DFT results

Sr2Bi2Se5 (P-3m1) by r2SCAN+rVV10 -> energy above hull (E_hull) 36 meV atom⁻¹, crystal binding energy relative to isolated atoms 3.77 eV per atom, theoretical density 6.15 g cm⁻³, formation energy with SOC -1.215 eV per atom
B1 BaO by PBEsol+D3(BJ) -> calculated band gap Eg 1.8 eV; vs measured: band gap = 4.0 eV (rocksalt)
C12H12N6O4 (P-1, triclinic) by r2SCAN+rVV10 -> stiffness matrix element C24 3.6 GPa, stiffness matrix element C25 0.5 GPa, stiffness matrix element C26 -2.7 GPa, stiffness matrix element C34 1.8 GPa, stiffness matrix element C35 6.6 GPa, stiffness matrix element C36 -0.3 GPa
Nb2Cr2C3 (R-3m), (10-17) surface by r²SCAN (remark: on (10−17), O next to Cr, H to C and Cr) -> ΔE‡_diss(H2O*, r²SCAN) 0.52 eV, r2SCAN saddle-point energy for H2O dissociation -0.17 eV
In7GaP8 (F-43m), Mg on Ga's site, in the growth that favours it most by r2SCAN+rVV10 with HSE06 band edges -> E_f(q = 0, EF = E_VBM) 0.80 eV, E_f(q = -1, EF = E_VBM) 0.85 eV
Sr3AsSb (Pmmn, orthorhombic) by GGA-PBEsol -> CBM effective mass 0.42 m0
SrPtP (P-6m2, hexagonal) by r²SCAN -> compression modulus 94 GPa
Ba2SrAl2As4 (C2/m) by r2SCAN with spin–orbit coupling (remark: The undoped crystal's own electrons and holes change the coefficient by 10 μV/K or more up to 10¹⁸ per cm³ at 600 K and up to 10¹⁹ at 900 K, and the second set's often at heavier doping and lower temperature too. Those values, of which some even have their sign reversed, hang on the gap, and on giving electrons and holes the same relaxation time. r2SCAN usually makes a gap too narrow. HSE06 gives these bands a gap of 0.76 eV) -> intrinsic carrier concentration ni at T = 300 K 6.4e+14 per cm³, intrinsic carrier concentration ni at T = 600 K 3.3e+17 per cm³, intrinsic carrier concentration ni at T = 900 K 3.6e+18 per cm³
perovskite Ti3AlC, +2.4% biaxial strain in the (001) plane by HSE03 -> DOS within ~0.2 eV of EF 0.544 states/eV per atom, strain-induced change in total energy 19.17 meV atom⁻¹, ⟨σ∥⟩ (tension positive) 8.287 GPa
CsYbAlSe3 (Cmcm) by r2SCAN+rVV10 -> ε2 at 0.5 eV excluding the intraband (Drude) term 1.6, ε2 at 0.75 eV excluding the intraband (Drude) term 2.0, ε2 at 1 eV excluding the intraband (Drude) term 1.3, ε2 at 1.25 eV excluding the intraband (Drude) term 2.3, ε2 at 1.5 eV excluding the intraband (Drude) term 1.6, ε2 at 2 eV excluding the intraband (Drude) term 1.2
TiPd2Al3 (P4/mmm, tetragonal) by r²SCAN -> lightness in the CIE L*a*b* color space 78, colour parameter a* -1, CIELAB yellow-blue coordinate b* 10, chroma in the CIE L*a*b* colour space 10
La5As2O10Br (C2/m, monoclinic) by HSE -> calculated band gap Eg 4.4 eV
CuIn4SbS8 (R3m, rhombohedral) by r²SCAN -> bulk-to-shear modulus ratio 2.86, longitudinal acoustic velocity 4.71 km/s, transverse speed of sound 2.30 km/s, mean sound speed 2.58 km/s, θ_Debye 272 K, minimum lattice contribution to the thermal conductivity 0.65 W/m-K
Zr2MoCN2 (I4/mmm) by r²SCAN -> compression modulus 271 GPa
Rb2CdCl2Br2 (I4/mmm, tetragonal) by HSE (remark: doubtful) -> direction-averaged hole mass mh (harmonic mean) 3.930 m0
SrMnPtO6 (P312, trigonal) by r2SCAN with spin–orbit coupling (remark: may be wrong, to judge by measurements) -> Mn orbital magnetic moment (spin quantization axis along c) -0.042 μ_B, Pt orbital magnetic moment (spin quantization axis along c) 0.045 μ_B, O orbital magnetic moment (spin quantization axis along c) 0.012 μ_B, Mn orbital moment for magnetization along [1 −1 0] -0.035 μ_B, Pt orbital moment for magnetization along [1 −1 0] 0.126 μ_B, O orbital moment for magnetization along [1 −1 0] 0.016 μ_B
ZnO/Mg0.125Cd0.125Zn0.75O grown on GaN(10−10) by HSE06 with spin–orbit coupling (remark: this method failed a lab check: barrier for holes) -> VBO (ZnO relative to Mg0.125Cd0.125Zn0.75O) 0.0439 eV
Y3Cu2Au (P-3m1, trigonal) by r²SCAN -> ε2 at 3 eV excluding the intraband (Drude) term 6.7, ε2 at 5 eV excluding the intraband (Drude) term 7.4
VNi9Al2 (P4/mmm, tetragonal) by r²SCAN (remark: metallic, and in good metals electrons carry most of the heat) -> bulk-to-shear modulus ratio 2.00, longitudinal acoustic velocity 6.68 km/s, transverse speed of sound 3.66 km/s, mean sound speed 4.08 km/s, θ_Debye 548 K, minimum lattice contribution to the thermal conductivity 1.6 W/m-K
RuRh2In4 (I4/mmm, tetragonal) by r²SCAN -> stiffness matrix element C11 221 GPa, stiffness matrix element C12 99.8 GPa, stiffness matrix element C13 119 GPa, stiffness matrix element C33 189 GPa, stiffness matrix element C44 83.0 GPa, stiffness matrix element C66 74.4 GPa
amorphous LaAlO3, Sn_Al center, mean over sites by HSE (remark: this method missed its lab check; a learned potential made the glass) -> vertical CTL (+1 → 0) vs. VBM 5.08 eV, EC − Et, vertical transition +1 → 0 0.20 eV, vertical CTL (0 → +1) vs. VBM 1.51 eV, EC − Et, vertical transition 0 → +1 3.75 eV, vertical CTL (0 → -1) vs. VBM 4.41 eV, EC − Et, vertical transition 0 → -1 0.86 eV
Cr3Fe5 (Cmmm, orthorhombic), +1% biaxial strain in the (001) plane by GGA-PBEsol (remark: doubtful) -> volume per atom 11 Å³/atom
SrCa2As2 (P-3m1, trigonal) by r2SCAN with spin–orbit coupling -> thermoelectric power of the undoped crystal parallel to the a axis at 900 K -690 μV K⁻¹, Sc (undoped, 900 K) -260 μV K⁻¹
Cu2Cd0.5Mg0.5SiSe4 (Pmn21, orthorhombic), chemically disordered alloy by r²SCAN -> average first-neighbour Cd–Se interatomic distance 2.66 Å, average first-neighbour Mg–Se interatomic distance 2.60 Å